{"formula": "MnCo3Ge2", "sg": "P-3m1", "xc": "r²SCAN", "largest atomic moment [μB]": 3.29, "magnetisation [T]": 1.01, "size of the spin polarisation at Fermi level [%]": 57, "lead of parallel spins over the best other order [meV per magnetic atom]": 58}
{"formula": "Nb2CoGa3", "sg": "P6_3/mmc, #194", "xc": "r²SCAN", "largest atomic moment [μB]": 1.26, "magnetisation [T]": 0.00, "size of the spin polarisation at Fermi level [%]": 0.00, "lead of parallel spins over the best other order [meV per magnetic atom]": -18}
{"formula": "La7Y24VO48", "sg": "R-3, #148", "xc": "HSE06", "remark": "the magnetic order is undecided", "largest atomic moment [μB]": 1.63, "magnetisation [T]": 0.02}
{"formula": "CaFeO(AsO4)", "sg": "P-1, #2", "xc": "r2SCAN+U", "largest atomic moment [μB]": 3.83, "magnetisation [T]": 0.00, "lead of parallel spins over the best other order [meV per magnetic atom]": -140}
{"formula": "Pb8MnGe7F48", "sg": "P-1, #2", "xc": "PBE0", "remark": "the magnetic order is undecided", "largest atomic moment [μB]": 2.51, "magnetisation [T]": 0.03}
{"formula": "Cr2SnBi4", "sg": "P2_1/m, #11", "xc": "r2SCAN+rVV10", "largest atomic moment [μB]": 3.15, "magnetisation [T]": 0.00, "size of the spin polarisation at Fermi level [%]": 0.00}
{"formula": "Ti5Ni3", "sg": "P4/mmm, #123", "xc": "r2SCAN+rVV10", "remark": "the magnetic order is undecided", "largest atomic moment [μB]": 0.33, "magnetisation [T]": 0.00, "size of the spin polarisation at Fermi level [%]": 0.00, "lead of parallel spins over the best other order [meV per magnetic atom]": -3}
{"formula": "Cd6BeCoCr16S32", "sg": "R3m, #160", "xc": "r²SCAN", "largest atomic moment [μB]": 2.81, "magnetisation [T]": 0.50, "lead of parallel spins over the best other order [meV per magnetic atom]": -10}
{"formula": "Bi2FeO5", "sg": "P1, #1", "xc": "r2SCAN+U+rVV10", "remark": "the magnetic order is undecided", "largest atomic moment [μB]": 3.87, "lead of parallel spins over the best other order [meV per magnetic atom]": -45}
{"formula": "Zn2InCrS5", "sg": "Pc, #7", "xc": "r2SCAN+rVV10", "remark": "the magnetic order is undecided", "largest atomic moment [μB]": 2.87}
{"formula": "MnGaAl3", "sg": "Imma, #74", "xc": "r²SCAN", "largest atomic moment [μB]": 2.29, "magnetisation [T]": 0.00, "size of the spin polarisation at Fermi level [%]": 0.00, "lead of parallel spins over the best other order [meV per magnetic atom]": -52}
{"formula": "Mn6RhPt", "sg": "P4/mmm", "xc": "r²SCAN", "largest atomic moment [μB]": 3.92, "magnetisation [T]": 0.73, "size of the spin polarisation at Fermi level [%]": 42, "lead of parallel spins over the best other order [meV per magnetic atom]": -249, "observed": "Mn3Rh0.5Pt0.5 (alloy): ordered moment = 3.5 μB (for Mn, 77 K, neutron diffraction)"}
{"formula": "PbRuF6", "sg": "P-1, #2", "xc": "r²SCAN", "remark": "the magnetic order is undecided", "largest atomic moment [μB]": 1.17, "magnetisation [T]": 0.19, "lead of parallel spins over the best other order [meV per magnetic atom]": 0.0}
{"formula": "Cu2CoSbO5", "sg": "Cm", "xc": "r2SCAN+U+rVV10", "remark": "the magnetic order is undecided", "largest atomic moment [μB]": 2.65, "magnetisation [T]": 0.08, "size of the spin polarisation at Fermi level [%]": 70, "lead of parallel spins over the best other order [meV per magnetic atom]": 1}
{"formula": "BaYNiO4", "sg": "C2/m, #12", "xc": "r2SCAN+U", "remark": "the magnetic order is undecided", "largest atomic moment [μB]": 1.45, "magnetisation [T]": 0.12, "lead of parallel spins over the best other order [meV per magnetic atom]": 0.0}
{"formula": "PrNi4Ru", "sg": "Cmmm, #65", "xc": "r²SCAN", "remark": "4f moments left out", "largest atomic moment [μB]": 1.12, "magnetisation [T]": 0.42, "size of the spin polarisation at Fermi level [%]": 40, "lead of parallel spins over the best other order [meV per magnetic atom]": 26}
{"formula": "PuMgRhIn3", "sg": "Pmma, #51", "xc": "r²SCAN", "largest atomic moment [μB]": 4.99, "magnetisation [T]": 0.00, "size of the spin polarisation at Fermi level [%]": 0.00, "lead of parallel spins over the best other order [meV per magnetic atom]": -23}
{"formula": "ZrTi2Bi", "sg": "Cmcm", "xc": "r2SCAN+rVV10", "largest atomic moment [μB]": 0.69, "magnetisation [T]": 0.00, "size of the spin polarisation at Fermi level [%]": 0.00, "lead of parallel spins over the best other order [meV per magnetic atom]": -23}
{"formula": "orthorhombic MnNiGe", "xc": "r²SCAN", "largest atomic moment [μB]": 3.53, "magnetisation [T]": 0.98, "size of the spin polarisation at Fermi level [%]": 3, "lead of parallel spins over the best other order [meV per magnetic atom]": 6}
{"formula": "Gd4Zr3O12", "sg": "P-1, #2", "xc": "r2SCAN+rVV10", "largest atomic moment [μB]": 6.84, "magnetisation [T]": 0.00, "lead of parallel spins over the best other order [meV per magnetic atom]": -3}
{"formula": "CrAgGe2", "sg": "P4/mmm, #123", "xc": "r²SCAN", "remark": "the magnetic order is undecided", "largest atomic moment [μB]": 2.34, "magnetisation [T]": 0.10, "size of the spin polarisation at Fermi level [%]": 17, "lead of parallel spins over the best other order [meV per magnetic atom]": -22}
{"formula": "Y11Al20WO48", "sg": "F222, #22", "xc": "r²SCAN", "largest atomic moment [μB]": 1.60, "magnetisation [T]": 0.04}
{"formula": "Fe3Co4Al", "sg": "P4/mbm, #127", "xc": "r²SCAN", "largest atomic moment [μB]": 3.06, "magnetisation [T]": 1.91, "size of the spin polarisation at Fermi level [%]": 79, "lead of parallel spins over the best other order [meV per magnetic atom]": 199}
{"formula": "ScCoNi3As4", "sg": "R3m", "xc": "r2SCAN+rVV10", "largest atomic moment [μB]": 2.02, "size of the spin polarisation at Fermi level [%]": 10}
{"formula": "Ba3NbO6", "sg": "P1", "xc": "r2SCAN+rVV10", "remark": "the magnetic order is undecided", "largest atomic moment [μB]": 0.52, "magnetisation [T]": 0.07, "lead of parallel spins over the best other order [meV per magnetic atom]": 1}
{"formula": "ZnNiAl4O8", "sg": "F-43m, #216", "xc": "r²SCAN", "remark": "the magnetic order is undecided", "largest atomic moment [μB]": 1.63, "magnetisation [T]": 0.18, "lead of parallel spins over the best other order [meV per magnetic atom]": -4}
{"formula": "Ti2CuSn", "sg": "Cmcm, #63", "xc": "r²SCAN", "largest atomic moment [μB]": 0.88, "magnetisation [T]": 0.00, "size of the spin polarisation at Fermi level [%]": 0.00, "lead of parallel spins over the best other order [meV per magnetic atom]": -16}
{"formula": "MnRhAl2", "sg": "I4/mmm", "xc": "r²SCAN", "largest atomic moment [μB]": 3.37, "magnetisation [T]": 0.00, "size of the spin polarisation at Fermi level [%]": 0.00, "lead of parallel spins over the best other order [meV per magnetic atom]": -121}
{"formula": "vanadium monoxide", "sg": "Pbcm, #57", "xc": "r2SCAN+U", "largest atomic moment [μB]": 1.98, "magnetisation [T]": 0.00}
{"formula": "Co4Ni5Ge", "sg": "Cmmm, #65", "xc": "r²SCAN", "remark": "the magnetic order is undecided", "largest atomic moment [μB]": 2.02, "magnetisation [T]": 1.04, "size of the spin polarisation at Fermi level [%]": 64, "lead of parallel spins over the best other order [meV per magnetic atom]": 0.2}
{"formula": "Cs2TlCuVTe4", "sg": "Pna2_1, #33", "xc": "r²SCAN", "remark": "the magnetic order is undecided", "largest atomic moment [μB]": 1.26, "magnetisation [T]": 0.03, "lead of parallel spins over the best other order [meV per magnetic atom]": 0.0}
{"formula": "Fe4GaAl6", "sg": "I4mm", "xc": "r²SCAN", "largest atomic moment [μB]": 2.20, "magnetisation [T]": 0.00, "size of the spin polarisation at Fermi level [%]": 0.00, "lead of parallel spins over the best other order [meV per magnetic atom]": -36}